Q: What does r2SCAN+rVV10 give for C15H10Cl2N2O2 [P-1]?
A: The hole mass (at 2° from [1−10]) is 1.3 m_e and the hole mass (at 4° from [111]) is 43 m_e.

Q: What does HSE06 hybrid DFT give for cubic Tl₄Pa₃SbO₁₂ [Im-3m, #229]?
A: The theoretical band gap is 3.55 eV.

Q: What does r2SCAN meta-GGA give for hexagonal Cu₃Ni [P6₃/mmc, #194] (with the lattice vectors of Cu₃Al)?
A: The mean distance to the nearest neighbour is 2.559 Å and the mean distance from the Ni site to its 12 nearest neighbours is 2.571 Å.

Task: estimate the r2SCAN with HSE06 band edges result for V_W in wurtzite-derived Zn₃WN₄ (remark: further charges may be stable).
Answer: transition level above valence band (-1/-2) 3.13 eV, transition level below conduction band (-1/-2) 0.71 eV, transition level above valence band (-2/-3) 3.79 eV, transition level below conduction band (-2/-3) 0.06 eV, transition level above valence band (-3/-4) 3.82 eV and transition level below conduction band (-3/-4) 0.02 eV

Task: estimate the r2SCAN+U result for orthorhombic CuPt₂RhO₆ [Cmmm, #65].
Answer: sizes of spin moments (with spin-orbit coupling, Cu) 0.63 μB, sizes of spin moments (with spin-orbit coupling, Rh) 0.28 μB and net spin moment (with spin-orbit coupling) 1.39 μB per formula unit

Task: estimate the r2SCAN+rVV10 result for CrGeTe3 [R-3] (at 600 K).
Answer: frequency below which heat is carried (50%) 38 cm-1 and frequency below which heat is carried (90%) 68 cm-1

Q: What does r2SCAN+rVV10 with HSE06 band edges give for cubic C(100) contacted by hexagonal NiSb(10-10) (remark: this method failed a lab check: a barrier's change between two metals on one substrate)?
A: The electron barrier is 4.18 eV and the hole barrier is 1.12 eV.

Task: estimate the r2SCAN with HSE06 band edges result for Y_Sr in scheelite-type SrZnF₄.
Answer: emission width at 300 K (hole capture at charge 0) 0.93 eV

Q: What does r2SCAN meta-GGA give for monoclinic Ir₈Ni₃ [C2/m, #12]?
A: The lattice constant a is 8.449 Å, the lattice constant b is 3.738 Å, the lattice constant c is 9.622 Å, the density is 19.36 g/cm³, the mean distance to the nearest neighbour is 2.641 Å and the β of the conventional cell is 104.6 °.

Task: estimate the r2SCAN meta-GGA result for hexagonal MgTa₃N₄ [P6₃/mmc, #194].
Answer: density 12.31 g/cm³, energy above competing phases 77 meV/atom, cohesive energy 6.91 eV/atom and states at Fermi level 0.39 per eV per atom

Task: estimate the r2SCAN meta-GGA result for RhPdPt [P3m1].
Answer: field gradient Vzz (Rh) -0.37 ×10²¹ V/m², field gradient's asymmetry (Rh) 0.00, field gradient Vzz (Pd) 2.18 ×10²¹ V/m², field gradient's asymmetry (Pd) 0.00, quadrupole coupling size (Pd) 34.8 MHz and highest NQR line (Pd) 10.4 MHz

Task: estimate the HSE06 hybrid DFT result for RaMn2O3 [Immm].
Answer: theoretical least direct gap 2.80 eV and theoretical band gap with spin-orbit coupling 2.53 eV